DFT results

According to r²SCAN, GeRuSiY (P2_1/m) has a plasma frequency ω_p of 3.73 eV, an RMS Fermi velocity of 5.31 ×10⁵ m/s, a figure of merit ρ_0λ of 21.1 ×10⁻¹⁶ Ω m², a lowest free-carrier plasma energy of 2.90 eV, a max. plasma freq. of 4.14 eV and a product of resistivity and electron mean free path along the most favourable axis of 17.9 ×10⁻¹⁶ Ω m².

According to GW (G₀W₀@HSE06), BiCa2I (R-3m) (with the lattice vectors of Sr2BiI) has a calculated band gap of 2.0 eV.

At the r²SCAN level, Cd2Te7Zn5 (R3m) ((0001) biaxial strain, ε = -0.5%) shows a calculated direct gap E_g,dir of 1.364 eV.

At the r²SCAN level, the (011) surface of CaV3Sb4 (Fmmm) (ending in Sb over Sb and V) shows an outward relaxation of surface Sb atoms relative to the slab center of -0.08 angstrom.